Simulation summary

Crystal & Space group & System & Functional & Result \\
\hline
trigonal TlMo$_{6}$O$_{17}$ & P$\bar{3}$m1 & (10$\bar{1}$2) surface plane, top layer O, then O, Tl (out of TlO) and MoO & r²SCAN & workfunction 4.35 eV \\
orthorhombic Ba$_{2}$FeNi$_{2}$N$_{2}$ & Cmce & (001) surface plane, top layer Fe, then Ba & r²SCAN & workfunction 2.92 eV \\
orthorhombic NiPd$_{6}$Zn$_{5}$ & Cmmm & - & r²SCAN & ρ × λ (worst axis) 31.0 ×10⁻¹⁶ Ω m² \\
tetragonal Si$_{3}$GeSn$_{2}$ & I$\bar{4}$m2 & (001)-plane biaxial strain: +2% & GGA-PBEsol & theoretical band-gap energy 0.00 eV \\